Computed values

Li2HPO3·H2O [P21/c], N on O's site, site 4e at 0.26 0.14 0.25, in equilibrium with the phases into which the crystal would decompose | r2SCAN+rVV10 with HSE06 band edges | defect formation energy at mid-gap: 1.52 eV